At the SevenNet-l3i5 (machine-learned potential) level, InAlP2 (space group P-4m2) shows a unit cell volume of 94.34 Å³, a number of formula units Z of 1 and a volume per atom of 23.59 Å³.

According to PET-OMat-S (machine-learned potential), rhombohedral Al8PAs6Sb (space group R3m) has a unit cell volume (hexagonal axes) of 1150 Å³ and a number of formula units Z of 3.

At the r2SCAN+SOC level, orthorhombic Nb5Ir (space group Cmmm) shows a unit cell volume (12 atoms) of 206.3 Å³.

At the revTPSS level, SnS2 (space group Fd-3m) shows a unit cell volume (48 atoms) of 1126 Å³ and a volume per atom of 23.47 Å³.

At the r²SCAN level, tetragonal ordered ZrTiSi0.75Ge0.25 (space group I4mm) shows a unit cell volume of 426.0 Å³ and a number of atoms in the cell of 24.

At the r²SCAN level, tetragonal TiMoCu (space group P4/nmm) shows a unit cell volume (6 atoms) of 86.83 Å³.

According to r2SCAN+rVV10, BaHgSbF (space group P4/nmm) has a unit cell volume of 202.1 Å³, a number of atoms in the cell of 8 and a volume per atom of 25.26 Å³.

At the GGA-PBEsol level, cubic Mo6NiRh (space group Pm-3) shows a unit cell volume (8 atoms) of 116.2 Å³.

According to GGA-PBEsol, trigonal MnRu3Ga2 (space group P-3m1) has a unit cell volume of 78.58 Å³, a number of atoms in the cell of 6 and a volume per atom of 13.10 Å³.

At the r²SCAN level, Pb3GeS2SeTe (space group I4mm) shows a unit cell volume (32 atoms) of 913.6 Å³ and a volume per atom of 28.55 Å³.

According to EAM (force field), NiAl (space group Pmmn) (remark: doubtful: it relaxed to a cell whose proportions differ from the given one's by over 8%) has a unit cell volume of 55.74 Å³ and a number of atoms in the cell of 4.

According to r²SCAN, rhombohedral Sr3LaTa3O12 (space group R3m) has a unit cell volume (hexagonal axes) of 747.8 Å³, a number of formula units Z of 3 and a volume per atom of 13.12 Å³.

According to r²SCAN, AlZr3Si2Se3 (space group Pmm2) has a unit cell volume of 341.1 Å³, a number of formula units Z of 2 and a volume per atom of 18.95 Å³.

At the HSE level, CsTaS4 (space group Cm) shows a unit cell volume (Z = 8) of 1944 Å³ and a volume per atom of 40.49 Å³.

At the GGA-PBEsol level, tetragonal rubidium oxide (space group P4_2/mnm) shows a unit cell volume of 178.7 Å³ and a number of formula units Z of 2.

According to GGA-PBE, tetragonal ordered Zr0.5Ti0.5O2 (space group P4/nbm) has a unit cell volume (12 atoms) of 129.2 Å³.

According to rev-vdW-DF2, Ge3As2Te6 (space group R-3m) has a unit cell volume (hexagonal axes, Z = 3) of 903.2 Å³ and a volume per atom of 27.37 Å³.

At the optPBE-vdW level, orthorhombic TaAg2 (space group Cmcm) shows a unit cell volume of 213.9 Å³ and a number of formula units Z of 4.

According to r²SCAN, hexagonal CaEu2F6 (space group P-62m) has a unit cell volume (9 atoms) of 122.5 Å³ and a volume per atom of 13.61 Å³.

At the GGA-PBEsol level, MoN (space group Pnma) shows a unit cell volume of 78.73 Å³ and a number of formula units Z of 4.

According to SevenNet-l3i5 (machine-learned potential), tetragonal La3Mg4Tb (space group P4/mmm) has a unit cell volume (Z = 1) of 242.1 Å³.

At the GGA-PBE level, L10 iron palladium (space group P4/mmm) shows a unit cell volume (2 atoms) of 27.67 Å³.

At the rev-vdW-DF2 level, monoclinic Ba2SOCl2 (space group C2) shows a unit cell volume of 336.9 Å³ and a number of formula units Z of 2.

At the PET-OMAD-S (machine-learned potential) level, tetragonal ordered MgS0.2Se0.8 (space group I-4m2) shows a unit cell volume (20 atoms) of 507.7 Å³.